With LDA, we obtain for Ge2N4Si (P21/m, No. 11) a unit-cell volume (Z = 2) of 158.5 Å³. Calculations on Sc7TiMo2Al6 (C2) with HSE06 yield a unit cell volume of 596.0 Å³ and a number of formula units Z of 2. Calculations on IrCoAl2 (P4/mmm) with PBE yield a volume of the conventional unit cell of 50.85 Å³, a number of atoms in the cell of 4 and a volume per atom of 12.71 Å³. Calculations on SnTa (I41/amd, No. 141) with r2SCAN yield a unit cell volume (8 atoms) of 156.9 Å³. With PBEsol, we obtain for Au2NpSi2 (I4/mmm, No. 139) a volume of the conventional unit cell of 178.8 Å³, a number of formula units Z of 2 and a volume per atom of 17.88 Å³. With r2SCAN, we obtain for SrCaZn10 (Pmmm) a unit cell volume of 211.4 Å³ and a number of atoms in the cell of 12. With MACE-MPA-0 (machine-learned potential), we obtain for GeO8SiZn4 (I-4, No. 82) a unit cell volume of 342.8 Å³, a number of formula units Z of 2 and a volume per atom of 12.24 Å³. With AM05, we obtain for Al3CuLa (I4mm, No. 107) a cell volume of 191.7 Å³ and a number of atoms in the cell of 10. With r²SCAN+rVV10, we obtain for AlRh2S4 (C2/m) a unit cell volume (Z = 6) of 683.3 Å³ and a volume per atom of 16.27 Å³. Calculations on BLi2LuO4 (I-42m, No. 121) with r2SCAN yield a volume of the unit cell of 136.3 Å³ and a number of atoms in the cell of 16. Calculations on BiCo4O7Sr (Cmc21, No. 36) with PBE+U yield a conventional cell volume of 745.2 Å³ and a number of formula units Z of 4. Calculations on Na5O4Y (Pbca, No. 61) with HSEsol yield a conventional cell volume of 1235 Å³, a number of formula units Z of 8 and a volume per atom of 15.44 Å³. With r2SCAN, we obtain for La2NO (I41/amd, No. 141) a unit cell volume of 284.6 Å³ and a number of formula units Z of 4. With HSE06, we obtain for Heusler MgNi2Sn a volume of the unit cell of 228.1 Å³, a number of atoms in the cell of 16 and a volume per atom of 14.25 Å³. With PET-OMat-S (machine-learned potential), we obtain for Al2Ga3P4Sb (Cm, No. 8) a conventional cell volume of 449.2 Å³ and a number of atoms in the cell of 20. Calculations on Pb4SSeTe2 (R3m, No. 160) with r2SCAN yield a unit-cell volume (hexagonal axes) of 750.8 Å³, a number of atoms in the cell of 24 and a volume per atom of 31.28 Å³. Calculations on HgMgTe2 (R3m, No. 160) with r²SCAN+D3(BJ)-ATM+SOC yield a unit-cell volume (hexagonal axes) of 407.3 Å³ and a number of formula units Z of 3. Calculations on Sr2Si5N8 (Pmn21) with PBE+D3 yield a unit cell volume of 363.6 Å³, a number of atoms in the cell of 30 and a volume per atom of 12.12 Å³. Calculations on monoclinic BaBiO3 (C2/m) with PET-OMat-S (machine-learned potential) yield a unit-cell volume (Z = 4) of 344.9 Å³. With r2SCAN, we obtain for Ge3LaN5 (Pna21, No. 33) a cell volume (36 atoms) of 480.6 Å³. With SevenNet-l3i5 (machine-learned potential), we obtain for Cr8N (P42/mnm, No. 136) a cell volume (18 atoms) of 205.4 Å³. Calculations on BBeLiO3 (P1, No. 1) with r2SCAN yield a unit cell volume (6 atoms) of 47.16 Å³. Calculations on tetragonal antiperovskite ClHLi2O with rVV10 yield a volume of the unit cell of 58.62 Å³ and a number of formula units Z of 1. With r2SCAN, we obtain for AsHNTi3 (Cmcm, No. 63) a unit cell volume (24 atoms) of 273.1 Å³ and a volume per atom of 11.38 Å³.